Simulation summary

crystal; symmetry; method; result
monoclinic Nb11WB12; No. 6; r2SCAN; cell volume (24 atoms) 271.9 Å³
triclinic MgP2W2O10; No. 1; PBE; "cell volume 192.3 Å³; number of formula units Z 1"
BaTaAsO6; P312; r2SCAN; cell volume (Z = 1) 132.3 Å³
BaTh2RhIr2; Cmcm; PBE; "cell volume (24 atoms) 616.3 Å³; volume per atom 25.68 Å³"